Fm-3m RbBr(100) on Fm-3m Tl2PtCl6(100)
functional: r2SCAN+rVV10
interfacial work of separation: 0.188 J m-2
closest atomic contact across the interface: 3.48 angstrom
interface dipole Δ: -0.316 eV